According to r²SCAN, HgSnSeTe in Pmm2 has a unit-cell volume (Z = 1) of 116.6 Å³. At the vdW-DF3-opt1 level, Al2B2NAs3 in Amm2 shows a conventional cell volume (16 atoms) of 244.9 Å³. At the HSE06+D3 level, CaC2-type BaO2 shows a volume of the conventional unit cell (Z = 2) of 95.82 Å³. At the r²SCAN level, GaInCdGeN4 in Pc shows a volume of the conventional unit cell of 211.8 Å³ and a number of formula units Z of 2.